Compound & Space group & System & Theory & Remark & Result & observed \\
\hline
hexagonal ScPtGa & P6̄m2, No. 187 & - & mBEEF & - & atomic volume 17.1 Å3/atom & - \\
triclinic BaLa₂(TeO₆)(O₂) & P1̄, No. 2 & - & r2SCAN meta-GGA & - & Te a-axis RMS displacement at 298 K 0.076 Å; rms displacement u_rms of Te along [010] at T = 298 K 0.075 Å; root mean square atomic displacement (Te, ∥ c, 298 K) 0.072 Å; O a-axis RMS displacement at 298 K 0.134 Å; rms displacement u_rms of O along [010] at T = 298 K 0.129 Å; root mean square atomic displacement (O, ∥ c, 298 K) 0.114 Å & - \\
orthorhombic WB₂ & Pmmn, No. 59 & - & r2SCAN meta-GGA & - & g(EF) 0.14 per eV per atom & - \\
TiS2 & P63mc & - & r²SCAN+rVV10 and r²SCAN & - & average electronic permittivity εel 15.37 & TiS2 (P-3m1): electronic permittivity = 13.7 (in the basal plane, infrared reflectivity) \\
tetragonal CrMn₂Fe & P4/mmm, No. 123 & - & r²SCAN + SOC & - & Fe orbital moment for magnetization along the a axis -0.009 μ_B & - \\
tetragonal Cu₂GaAlTe₄ & I4̄, No. 82 & 600 K & r²SCAN+rVV10 & - & median mean free path of heat-carrying phonons 120 nm; median velocity of the phonons responsible for heat conduction 2.1 km s⁻¹; median heat-carrier lifetime 54 ps & - \\
RbYCo2Cl8 & C2/m & - & r²SCAN+U+rVV10 shifted to the HSE06 gap & - & long-wavelength limit of the optical refractive index n∞ 1.70; high-frequency dielectric constant 2.88; RI at 589 nm 1.72; optical anisotropy Δn in the long-wavelength limit 0.038; birefringence at 589 nm 0.043; Abbe number 36 & - \\
orthorhombic SrPuO₃ & Imma, No. 74 & - & r2SCAN meta-GGA & - & shortest Pu–O bond length 2.22 Å; shortest Sr–O bond length 2.52 Å & - \\
AgInSe2 & R-3m & +1.2% shear strain between [0001] and [11-20] & PET-MAD-S 1.6 (machine-learned potential) & - & ΔE vs. the undeformed cell 0.158 meV/atom; τ 0.194 GPa & - \\
rhombohedral Sc₂Se₃ & R3̄c, No. 167 & - & the learned potential PET-MAD, at its own relaxed structure and not DFT's & - & equilibrium volume predicted by a machine-learned interatomic potential 24.37 Å3/atom; E_f (MLIP energies, MLIP-relaxed geometries) -1.941 eV per atom; ΔE_MLIP vs. competing phases (all phases MLIP-relaxed) 39 meV/atom & - \\
orthorhombic RhCu₂Zn₄ & Cmmm, No. 65 & - & r2SCAN meta-GGA & - & g(EF) 0.35 per eV per atom & - \\
La4Ag2Au3 & C2/m & - & r2SCAN meta-GGA & - & bare intraband plasma frequency ħω_p 2.63 eV; smallest principal Drude plasma energy ħω_p 2.43 eV; lowest plasmon energy 11.41 eV; plasmonic quality factor −ε1/ε2 at 633 nm 0.68; fraction of incident sunlight absorbed by an opaque specimen 37 %; visible light transmittance of a 10 nm film 36 % & - \\
orthorhombic AuSn₅ & Cmmm, No. 65 & - & r2SCAN meta-GGA & - & spectral width of the indefinite-permittivity range 0.00 eV; mean ε2 over 800–2500 nm (interband only, no Drude term) 75 & - \\
tetragonal VCo₃Ga₂ & P4/mmm, No. 123 & - & HSEsol & without LO-TO splitting & highest-frequency Γ mode without LO–TO splitting 337 cm⁻¹ & - \\
hexagonal SrRh₆Ge₃Si & P6̄m2, No. 187 & neutral silicon interstitial (Siᵢ), 33-atom host supercell & HSE06 hybrid DFT & - & density of states within about 0.4 eV of the Fermi energy 0.259 states/eV per atom & - \\
hexagonal ZrNi₆Ge₆ & P6/mmm, No. 191 & - & r2SCAN meta-GGA & - & plasma frequency 3.70 eV; root mean square (RMS) electron velocity on the Fermi surface 3.13 ×10⁵ m/s; ρ·λ 13.0 ×10⁻¹⁶ Ω m²; minimum plasma frequency 3.01 eV; largest principal value of ωp 4.80 eV; product of resistivity and electron mean free path along the most favourable axis 9.39 ×10⁻¹⁶ Ω m² & - \\